Simulation summary

[PBE] Ba3AlS4Cl [I4/mcm]: unit cell volume = 983.9 Å³, number of atoms in the cell = 36, volume per atom = 27.33 Å³
[GFN1-xTB (tight binding)] β-tin Ge [I41/amd]: unit cell volume (4 atoms) = 76.85 Å³
[MACE-MPA-0+D3(BJ) (machine-learned potential)] Al3GaN4 [P-4m2]: unit cell volume = 85.55 Å³, number of atoms in the cell = 8
[r2SCAN+rVV10] PbLiCsSe2 [C2/m]: unit cell volume = 673.2 Å³, number of atoms in the cell = 20, volume per atom = 33.66 Å³
[r2SCAN+D4] Nb3S2 [I4/mmm]: unit-cell volume (10 atoms) = 175.5 Å³, volume per atom = 17.55 Å³
[HSE06] InPt2Cd [Pmm2]: volume of the unit cell = 69.46 Å³, number of atoms in the cell = 4
[r2SCAN] Nb2ZnLaO7Cl [P4/mmm]: unit cell volume (12 atoms) = 177.4 Å³
[PET-MAD-S 1.6 (machine-learned potential)] MgGeN2 [R3m]: conventional cell volume (hexagonal axes, 12 atoms) = 143.3 Å³
[r2SCAN] BiIn2Ba5 [I4/mcm]: conventional cell volume (Z = 4) = 1426 Å³, volume per atom = 44.56 Å³
[r2SCAN] HfO2 [Pbca]: unit cell volume (Z = 8) = 313.2 Å³
[rigid-ion Morse (force field)] Sn2Sr3BaO8 [Cm] (remark: doubtful): cell volume V = 430.5 Å³, number of formula units Z = 2, volume per atom = 15.38 Å³
[r2SCAN+rVV10] Ba4Te3Br [I4/mmm]: cell volume = 658.7 Å³, number of formula units Z = 2, volume per atom = 41.17 Å³
[PBEsol] Al4LuLa3O12 [Im-3m]: cell volume V = 419.4 Å³, number of formula units Z = 2
[MACE-MPA-0 (machine-learned potential)] MnNbP2 [P-3m1]: volume of the conventional unit cell = 56.96 Å³, number of atoms in the cell = 4
[r2SCAN] Pt24AgCa7O48 [Cmmm]: unit cell volume (160 atoms) = 1896 Å³
[rVV10] IrCrTe [Cmcm]: cell volume V (12 atoms) = 251.0 Å³
[SevenNet-0 (machine-learned potential)] Pd3NiNb4Hf4 [I4mm]: cell volume V = 432.6 Å³, number of atoms in the cell = 24
[HSE06] Cu3Ba2O5 [Cmmm]: volume of the unit cell = 299.1 Å³, number of formula units Z = 2, volume per atom = 14.96 Å³
[PET-OMat-S (machine-learned potential)] TiNb2Si2 [P4/mbm]: cell volume V (Z = 2) = 157.6 Å³, volume per atom = 15.76 Å³
[SevenNet-0 (machine-learned potential)] HfZr2O6 [P-3m1]: unit cell volume = 100.9 Å³, number of formula units Z = 1
[r2SCAN+rVV10] Ge2C3 [Imm2]: volume of the unit cell (Z = 4) = 222.1 Å³
[MACE-MPA-0+D3(BJ) (machine-learned potential)] β-quartz GeO2: volume of the unit cell = 148.7 Å³, number of formula units Z = 3
[r2SCAN+rVV10] VTlSiO5 [P3121]: conventional cell volume (24 atoms) = 390.2 Å³
[r2SCAN+rVV10] RuTiS3 [Pc]: unit cell volume (Z = 4) = 334.2 Å³, volume per atom = 16.71 Å³
[HSE06] Mo2O3 [R-3c]: volume of the conventional unit cell (hexagonal axes) = 307.2 Å³, number of atoms in the cell = 30
[PBEsol] rock-salt LiCl [Fm-3m]: volume of the unit cell (Z = 4) = 129.8 Å³
[r2SCAN+rVV10] afwillite (Ca3Si2O6(OH)2·2H2O): volume of the conventional unit cell = 841.7 Å³, number of atoms in the cell = 84
[SevenNet-l3i5 (machine-learned potential)] BiLaNa2S4 [P2/m]: volume of the unit cell = 201.7 Å³, number of atoms in the cell = 8, volume per atom = 25.21 Å³
[HISS] Mg2Ca2Sr2As3P [Cm]: cell volume V = 522.0 Å³, number of formula units Z = 2
[r2SCAN+rVV10] Ta2LiSe4 [P-3m1]: unit cell volume = 137.2 Å³, number of formula units Z = 1, volume per atom = 19.60 Å³
[r2SCAN] MnFe5 [Amm2]: volume of the conventional unit cell (Z = 2) = 151.3 Å³
[HSE06+D3] PdPS [Pbcn]: conventional cell volume (24 atoms) = 414.0 Å³, volume per atom = 17.25 Å³